We ran r2SCAN+rVV10 on Rb₃PaU₃Se₈ in R3̄m and found that its volume of the conventional unit cell (hexagonal axes) is 1517 Å³ and its number of formula units Z is 3. We ran r2SCAN+SOC on InCdBiBr₅Cl in P1 and found that its volume of the conventional unit cell is 319.5 Å³, its number of formula units Z is 1 and its volume per atom is 35.50 Å³. We ran r2SCAN meta-GGA on RbDyO₂ in R3̄m and found that its volume of the conventional unit cell (hexagonal axes, 12 atoms) is 205.2 Å³ and its volume per atom is 17.10 Å³. We ran r2SCAN+D4 on antimony(III) oxide fluoride in P2₁2₁2₁ and found that its volume of the conventional unit cell (Z = 4) is 200.0 Å³ and its volume per atom is 16.67 Å³.